| Compound | Symmetry | Functional | Result |
|---|---|---|---|
| BeCdSSe | Pmc21 | r²SCAN+D3(BJ)+SOC | cell volume V 163.7 Å³; number of formula units Z 2 |
| La<sub>2</sub>InTe | Pmmm | r²SCAN | unit cell volume 139.8 Å³; number of formula units Z 1 |